First-principles data

We ran r2SCAN on CsSmMnSe3 (Cmcm) and found that its mean local plus induced spin moment per Mn atom is 4.91 Bohr magnetons. We ran r2SCAN on BaAg4Al4 (P42/nmc) and found that its principal EFG component Vzz at the Al site is 0.85 ×10²¹ V/m², its asymmetry parameter η of the Al EFG tensor is 0.11, its magnitude of CQ(Al) is 3.01 MHz and its frequency of the uppermost Al NQR line is 0.900 MHz. We ran r2SCAN on In2Al5P7 (R3m) and found that its formation energy from the elements is -0.62 eV per atom. In experiments on Ta2O5 (phase not stated), the electronic permittivity is 4.84 (from refractive index squared). When Ta2O5 (C2/m) is calculated with r2SCAN, the frequency of the strongest Raman-active phonon is 63 1/cm, the percentage share of the strongest Raman line in the spectrum's area is 41, the scattering efficiency of the most intense Raman band is 2800 ×10⁻⁹ per cm per sr, the Raman efficiency (total) is 6800 ×10⁻⁹ per cm per sr and the average electronic dielectric constant is 4.70. When TmNiGa2 (Cmcm) is calculated with r2SCAN, the product of resistivity and electron mean free path along the least favourable axis is 22.0 ×10⁻¹⁶ Ω m². We ran r2SCAN on Co3VSe2S2 (Cmm2) and found that its number of 3d electrons per cobalt atom in filled states is 7.7, its normalized first moment of the occupied Co 3d projected density of states about the VBM is -2.09 eV, its number of 3d electrons per vanadium atom in filled states is 4.0, its normalized first moment of the occupied V 3d projected density of states about the VBM is -2.44 eV, its number of 4p electrons per selenium atom in filled states is 4.6 and its normalized first moment of the occupied Se 4p projected density of states about the VBM is -3.54 eV. When Mg2Ga9Sn (P4/mmm) is calculated with r2SCAN, the bulk modulus K is 57 GPa. When Ca2Au4Al3Ge (P-4m2) is calculated with r2SCAN, the DOS(EF) (with SOC) is 0.36 per eV per atom. When Ga2PtNiN (P4/mmm) (at 10 GPa) is calculated with r2SCAN, the density of states within about 0.2 eV of the Fermi energy is 0.346 states/eV per atom, the Hill shear modulus is 27.68 GPa, the E_VRH is 79.64 GPa, the C11 is 244.7 GPa, the C12 is 201.8 GPa and the C13 is 162.5 GPa. We ran r2SCAN on SrMn2AsP (I4mm) and found that its net spin moment is 0.00 μB per atom. We ran r2SCAN on Hf2Co2Al (Immm) and found that its interband contribution to ε2 at 0.5 eV is 68, its interband contribution to ε2 at 0.75 eV is 41, its interband contribution to ε2 at 1 eV is 36, its interband contribution to ε2 at 1.25 eV is 27, its interband contribution to ε2 at 1.5 eV is 24 and its interband contribution to ε2 at 2 eV is 24. We ran HSE06 on In2GaN2As (P3m1) and found that its bulk modulus K is 109 GPa. We ran r2SCAN on Pt5Ga2Al (Pbam) and found that its Pt 5d PDOS at EF (states/eV/Pt atom) is 0.24, its Ga 4s PDOS at EF (states/eV/Ga atom) is 0.036, its Ga 4p PDOS at EF (states/eV/Ga atom) is 0.25 and its Al 3p PDOS at EF (states/eV/Al atom) is 0.092. We ran r2SCAN on CoPdAl2 (P4/mmm) and found that its number of 3d electrons per cobalt atom in filled states is 8.0, its occupied Co 3d band centre relative to EF is -2.07 eV, its number of 4d electrons per palladium atom in filled states is 9.3, its occupied Pd 4d band centre relative to EF is -4.22 eV, its number of 3p electrons per aluminum atom in filled states is 2.3 and its occupied Al 3p band centre relative to EF is -4.37 eV. When InHfSbO6 (P-31c) (at 600 K) is calculated with r2SCAN, the lattice thermal conductivity is 4.6 W m⁻¹ K⁻¹, the kL (no isotope scattering) is 4.6 W m⁻¹ K⁻¹, the lattice thermal conductivity at a grain size of 100 nm is 3.3 W m⁻¹ K⁻¹, the lattice component of thermal diffusivity is 1.5 mm²/s, the isochoric volumetric heat capacity is 3.09 MJ/(m³ K) and the anharmonic phonon line width in % of frequency (heat-capacity-weighted average) is 2.8. When Li4GeS4 (Pnma) is calculated with B3LYP, the formation energy from the elements is -1.26 eV per atom. When FeP2TeO8 (P-1) is calculated with r2SCAN+U, the mean Bader effective charge QB of Fe is 1.54 e, the mean Bader effective charge QB of P is 3.87 e, the mean Bader effective charge QB of Te is 2.57 e and the mean Bader effective charge QB of O is -1.48 e. When a random alloy of MgV1.75Al0.25O4 (I41/a) is calculated with r2SCAN+U, the formation energy from the elements is -2.77 eV per atom. We ran r2SCAN on Hf2Mo2C3 (C2/m) and found that its stiffness coefficient c11 is 352 GPa, its stiffness coefficient c12 is 123 GPa, its stiffness coefficient c13 is 180 GPa, its stiffness coefficient c22 is 442 GPa, its stiffness coefficient c23 is 106 GPa and its stiffness coefficient c33 is 466 GPa. When Cr3Ge (P6_3/mmc) is calculated with r2SCAN, the cell volume per atom is 12.1 Å³ per atom. We ran PBEsol+SOC on Nd2MnO4 (I4/mmm) (using the Nd2CuO4 cell parameters) (remark: doubtful: the average over energy may be far from the value at the Fermi level itself, and can even change the other way) and found that its density of states within about 0.2 eV of the Fermi energy is 1.638 states/eV per atom. We ran OFR2 on AuInSb2 (Pmm2) and found that its density of states within about 0.2 eV of the Fermi energy is 0.459 states/eV per atom and its ⟨vF⟩ is 8.175 10⁵ m/s. When LaScO3/SrSnO3 on LaScO3(001) is calculated with a dielectric-dependent hybrid + spin-orbit coupling, the valence band lineup (LaScO3 measured from SrSnO3) is 0.590 eV, the calculated Eg(LaScO3) is 6.168 eV and the calculated Eg(SrSnO3) is 4.255 eV. When Cs2IrO2Cl4 (I4/mmm) is calculated with r2SCAN+rVV10, the effective valence band density of states (300 K) is 9.3e+20 cm^-3, the ΔE to next VB (same spin) is 0.96 eV and the energy separation between the spin-up and spin-down valence-band maxima is 0.95 eV. When La3Mg2Pd6 (Im-3m) is calculated with r2SCAN, the stiffness coefficient c11 is 94.3 GPa, the stiffness coefficient c12 is 62.9 GPa and the stiffness coefficient c44 is 43.5 GPa. We ran r2SCAN+rVV10 on C11H18F3NO3 (P2_1/m) and found that its me* (DOS) is 17 m_0, its effective density of states at the conduction band edge at room temperature is 1.8e+21 cm^-3, its splitting between the lowest and second-lowest conduction bands is 0.00 eV, its hole eff. mass is 9.7 m_0, its valence band DOS mass is 12 m_0 and its effective valence band density of states (300 K) is 1e+21 cm^-3. We ran r2SCAN on Cu2InScO4 (C2/m) (on the lattice of Cu2InAlO4) and found that its calculated minimum direct energy gap is 1.959 eV. When F-43m GaSb(110) on C2/m AlNbO4(110) is calculated with r2SCAN+rVV10, the work of separation per unit area is 0.532 J m-2, the d_min (film–substrate) is 2.01 angstrom and the interfacial dipole is 0.212 eV. We ran r2SCAN on L12 Pt3Cd (using the Pt3In cell parameters) (remark: doubtful) and found that its density of states within about 0.2 eV of the Fermi energy is 0.946 states/eV per atom and its ⟨vF⟩ is 4.187 10⁵ m/s. When LaNi6Si4 (P-6m2) is calculated with r2SCAN, the product of resistivity and electron mean free path along the least favourable axis is 20.7 ×10⁻¹⁶ Ω m². When CaRhAs2 (P4/nmm) is calculated with r2SCAN, the nearest-neighbour bond length d(Rh–As) is 2.45 angstrom, the closest As–As contact distance is 2.83 angstrom and the nearest-neighbour bond length d(Ca–As) is 3.01 angstrom. We ran r2SCAN+U on tetragonal Sr2NiWO6 and found that its nearest-neighbour bond length d(W–O) is 1.92 angstrom, its nearest-neighbour bond length d(Ni–O) is 2.06 angstrom and its nearest-neighbour bond length d(Sr–O) is 2.60 angstrom.